First-principles data

BaHoCo4O7 (space group Cmc21) by r²SCAN+U -> total magnetization excluding 4f moments 0.00 μB per formula unit
PmLaBr5 (space group P21/m, monoclinic) by r²SCAN+rVV10 -> total magnetization excluding 4f moments 0.00 μB per formula unit
NdCoSb2 (space group P4/nmm) by r²SCAN -> total magnetization excluding 4f moments 0.00 μB per formula unit
PuEr2Ca3N6 (space group C2/m, monoclinic) by r²SCAN -> total magnetization excluding 4f moments 2 μB per formula unit, magnetization μ₀M without 4f moments 0.14 T
NiNdO3 (space group Pnma, orthorhombic) by r²SCAN+U (remark: 4f levels left out) -> total magnetization excluding 4f moments 1 μB per formula unit, magnetization μ₀M without 4f moments 0.21 T, percentage spin polarisation at EF without 4f moments 100
quadruple perovskite Fe4Cu3PrO12 by r²SCAN+U -> total magnetization excluding 4f moments 0.00 μB per formula unit